First-principles data

crystal & symmetry & case & theory & remark & result & lab value \\
\hline
Al$_{3}$GaN$_{4}$ & Pmn2$_{1}$ & H$_\text{i}$ center & DD-RSH-CAM & - & (+/-) transition level above the valence band 3.73 eV; (+/-) transition level below the conduction band 2.00 eV & - \\
CaGeO$_{5}$Si & C2/c & Sb$_\text{Ge}$ center & r2SCAN with HSE06 band edges & - & (+/-) transition level above the valence band 4.52 eV; (+/-) transition level below the conduction band 1.21 eV & - \\
4H-SiC & P63mc & B on C's site next to Sc on Si's site & HSE06 hybrid DFT & B_C–Sc_Si can rearrange into a lower defect & (0/-) acceptor level above the valence band 1.34 eV; (0/-) acceptor level below the conduction band 1.80 eV; (-/2-) double acceptor level above the valence band 2.39 eV; (-/2-) double acceptor level below the conduction band 0.75 eV & - \\
Cu2CdSnTe4 & I-42m & Cu on Cd's site & DD-RSH-CAM & - & (0/-) acceptor level above the valence band 0.04 eV; (0/-) acceptor level below the conduction band 0.82 eV & - \\
YSi3N5 & P212121 & interstitial H & r2SCAN with HSE06 band edges & - & (+/-) transition level above the valence band 3.18 eV; (+/-) transition level below the conduction band 1.97 eV & - \\
Ba2MgGa2P4 & C2/m & Mg on Ga's site & r2SCAN with HSE06 band edges & - & (+/-) transition level above the valence band 0.58 eV; (+/-) transition level below the conduction band 0.33 eV & - \\
α-quartz silicon dioxide & P3$_{2}$21 & P$_\text{Si}$-F$_\text{i}$ pair & HSE06 hybrid DFT & P_Si–F_i(0) is lower with its parts further apart & (+/0) donor level above the valence band 0.95 eV; (+/0) donor level below the conduction band 6.83 eV & - \\
Ba$_{2}$LaNbO$_{6}$ & C2/m & F$_\text{O}$ center, on the 4i (0.27, 0, 0.2) site & r2SCAN with HSE06 band edges & further charges may be stable & (+/0) donor level above the valence band 4.22 eV & - \\
KGeH3 & P21/m & H vacancy & DD-RSH-CAM & From another starting structure this defect rearranged the whole cell, so a lower form exists, its energies are upper limits, and its levels may be wrong & (+/0) donor level above the valence band 1.48 eV; (+/0) donor level below the conduction band 2.64 eV; (0/-) acceptor level above the valence band 2.91 eV; (0/-) acceptor level below the conduction band 1.21 eV & - \\
LiH & Fm-3m & interstitial Cu & HSE06 hybrid DFT & - & (+/0) donor level above the valence band 3.95 eV; (+/0) donor level below the conduction band 0.02 eV & - \\
Ag$_{2}$GeHgS$_{4}$ & Pc & Ge$_\text{Hg}$ center & HSE06 hybrid DFT & further charges may be stable & (2+/0) transition level above the valence band 0.86 eV; (2+/0) transition level below the conduction band 0.68 eV & - \\
elemental silicon & - & Cd$_\text{Si}$ center & r2SCAN with HSE06 band edges & further charges may be stable & (-/2-) double acceptor level above the valence band 1.14 eV; (-/2-) double acceptor level below the conduction band 0.01 eV & Si (Fd-3m): defect level above the valence band = 0.55 eV (for Cd, double acceptor, singly charged level), defect level below the conduction band = 0.45 eV (for Cd, double acceptor, doubly charged level) \\
c-boron nitride & - & C$_\text{N}$-Si$_\text{B}$ pair & PBE0 & - & (+/0) donor level above the valence band 0.37 eV & - \\
wurtzite cadmium(II) sulfide & P6$_{3}$mc & Cl$_\text{S}$ center & HSE06 hybrid DFT & further charges may be stable & (+/0) donor level above the valence band 2.20 eV; (+/0) donor level below the conduction band 0.03 eV & CdS (P63mc): defect level below the conduction band = 33 meV, or 0.033 eV (for Cl, donor, anion site), defect level below the conduction band = 32.7 meV, or 0.0327 eV (for Cl, donor) \\
orthorhombic lanthanum rhodium oxide & - & H$_\text{i}$ center & HSE06 hybrid DFT & - & (+/0) donor level above the valence band 1.71 eV; (+/0) donor level below the conduction band 0.43 eV & - \\
aluminium nitride & - & C$_\text{N}$-Ti$_\text{Al}$ pair & HSE06 hybrid DFT & C_N–Ti_Al(+4) may not be converged & (4+/+) transition level above the valence band 0.01 eV; (4+/+) transition level below the conduction band 5.59 eV & - \\
LaY7O12 & C2/c & interstitial La & HSE06 hybrid DFT & - & (0/-) acceptor level above the valence band 4.99 eV; (0/-) acceptor level below the conduction band 0.58 eV; (-/2-) double acceptor level above the valence band 5.19 eV; (-/2-) double acceptor level below the conduction band 0.38 eV & - \\
Ba6SnNb4O18 & R-3m & N on O's site, site 18h at 0.16 0.84 0.69 & DD-RSH-CAM & further charges may be stable & (2+/0) transition level above the valence band 2.37 eV; (2+/0) transition level below the conduction band 3.48 eV; (0/-) acceptor level above the valence band 2.53 eV; (0/-) acceptor level below the conduction band 3.33 eV & - \\
hafnium zirconate & Pc & Ga$_\text{Hf}$-Y$_\text{Zr}$ pair, ordered alloy structure & HSE06 hybrid DFT & Ga_Hf–Y_Zr(-4) can rearrange into a lower defect; some electrons of Ga_Hf–Y_Zr(-4) may be the host's own; the host may rearrange around Ga_Hf–Y_Zr(-4) & (2-/4-) transition level above the valence band 5.46 eV; (2-/4-) transition level below the conduction band 0.12 eV & - \\
N$_{6}$OP$_{4}$ & Pnnm & O$_\text{i}$ center & r2SCAN with HSE06 band edges & - & (0/2-) transition level above the valence band 2.10 eV; (0/2-) transition level below the conduction band 3.92 eV & - \\
HfO2 & Pca21 & Ti on Hf's site next to Y on Hf's site & r2SCAN meta-GGA & - & (0/-) acceptor level above the valence band 0.11 eV; (-/2-) double acceptor level above the valence band 3.52 eV; (2-/3-) triple acceptor level above the valence band 4.57 eV & - \\
Al$_{2}$BeN$_{4}$Si & I$\bar{4}$2m & Va$_\text{Si}$ center & HSE06 hybrid DFT & - & (4+/3+) transition level above the valence band 0.88 eV; (4+/3+) transition level below the conduction band 3.80 eV; (3+/2+) triple donor level above the valence band 1.17 eV; (3+/2+) triple donor level below the conduction band 3.52 eV; (2+/+) double donor level above the valence band 2.07 eV; (2+/+) double donor level below the conduction band 2.62 eV & - \\
wurtzite beryllium telluride & P6$_{3}$mc & Te$_\text{i}$ center & r2SCAN with HSE06 band edges & - & (2+/+) double donor level above the valence band 0.10 eV; (2+/+) double donor level below the conduction band 2.82 eV; (+/0) donor level above the valence band 0.26 eV; (+/0) donor level below the conduction band 2.66 eV; (0/2-) transition level above the valence band 2.31 eV; (0/2-) transition level below the conduction band 0.60 eV & - \\
amorphous Y2O3 & - & Sc on Y's site, mean over sites & HSE06 hybrid DFT & this method failed its lab check; a learned potential made the glass; the carrier often lies away from the defect & (+/0) donor level above the valence band 0.77 eV; (+/0) donor level below the conduction band 4.43 eV; (0/-) acceptor level above the valence band 4.82 eV; (0/-) acceptor level below the conduction band 0.37 eV & - \\
a-O$_{71.43}$Ta$_{28.57}$ & - & Cu$_\text{Ta}$ center, ⟨…⟩ over sites & r2SCAN meta-GGA & the same calculation in HSE06 failed its lab check; a learned potential made the glass & (0/-) acceptor level above the valence band 1.22 eV; (-/2-) double acceptor level above the valence band 0.85 eV; (2-/3-) triple acceptor level above the valence band 1.35 eV; (3-/4-) transition level above the valence band 3.12 eV; (0/2-) transition level above the valence band 1.03 eV; (-/3-) transition level above the valence band 1.10 eV & - \\
a-N$_{57.14}$Si$_{42.86}$ & - & Ir$_\text{Si}$ center, ⟨…⟩ over sites & HSE06 hybrid DFT & this method failed its lab check in oxides; a learned potential made the glass & (+/0) donor level above the valence band 0.83 eV; (+/0) donor level below the conduction band 3.38 eV; (0/-) acceptor level above the valence band 1.67 eV; (0/-) acceptor level below the conduction band 2.54 eV; (-/2-) double acceptor level above the valence band 2.91 eV; (-/2-) double acceptor level below the conduction band 1.30 eV & - \\
CuAu-I ordered InGaAs2 & P-4m2 & Be on Ga's site next to a vacancy of As, an ordered alloy & HSE06 hybrid DFT & - & (2+/0) transition level above the valence band 0.05 eV; (2+/0) transition level below the conduction band 0.58 eV & - \\
sodium lutetium sulfide & R$\bar{3}$m & Va$_\text{Lu}$ center & r2SCAN with HSE06 band edges & further charges may be stable & (2+/+) double donor level above the valence band 0.13 eV; (2+/+) double donor level below the conduction band 3.15 eV; (+/2-) transition level above the valence band 1.07 eV; (+/2-) transition level below the conduction band 2.21 eV; (2-/3-) triple acceptor level above the valence band 1.45 eV; (2-/3-) triple acceptor level below the conduction band 1.83 eV & - \\
Na3OCl & Pm-3m & Cl vacancy & r2SCAN with HSE06 band edges & - & (+/0) donor level above the valence band 2.83 eV; (+/0) donor level below the conduction band 0.75 eV; (0/-) acceptor level above the valence band 3.46 eV; (0/-) acceptor level below the conduction band 0.12 eV & - \\
AgAsIn$_{2}$S$_{2}$ & I$\bar{4}$m2 & In$_\text{Ag}$ center & r2SCAN+rVV10 with HSE06 band edges & further charges may be stable & (2+/+) double donor level above the valence band 0.76 eV; (2+/+) double donor level below the conduction band 0.04 eV; (+/0) donor level above the valence band 0.79 eV; (+/0) donor level below the conduction band 0.01 eV & - \\
wurtzite-stannite Ag$_{2}$HgSe$_{4}$Sn & - & Sr$_\text{Ag}$ center & HSE06 hybrid DFT & - & (+/0) donor level above the valence band 0.47 eV; (+/0) donor level below the conduction band 0.00 eV & - \\
thortveitite-type scandium digermanate & - & Fe$_\text{Sc}$ center & r2SCAN with HSE06 band edges & further charges may be stable; The perfect crystal gains by a distortion that a defect or a carrier set off in another calculation, so it is probably unstable at 0 K, and these numbers are for the undistorted form & (0/-) acceptor level above the valence band 3.97 eV; (0/-) acceptor level below the conduction band 2.37 eV; (-/3-) transition level above the valence band 6.12 eV & - \\